First-principles data

## MnAg₈Sb₇S₈ [P1, no. 1]
r2SCAN+rVV10 results
bulk modulus B_0: 37 GPa

## Ti₂AgTe₄ [P-1, no. 2]
r2SCAN+rVV10 results
bulk modulus B_0: 47 GPa

## AgY₂Mg [Fm-3m, no. 225]
HSE06 hybrid DFT results
bulk modulus B_0: 52 GPa

## Ga₂TeS₂ [I4₁md, no. 109]
r2SCAN+rVV10 results
bulk modulus B_0: 33 GPa

## InCuPtTi [F-43m, no. 216]
r2SCAN meta-GGA results
bulk modulus B_0: 163 GPa

## CdPbI₄ [C2/m, no. 12]
rVV10 results
bulk modulus B_0: 18 GPa

## ZrScCa₂As₄ [P2/m, no. 10]
r2SCAN meta-GGA results
bulk modulus B_0: 72 GPa

## Ca₂AsF [Pmmn, no. 59]
r2SCAN meta-GGA results
bulk modulus B_0: 56 GPa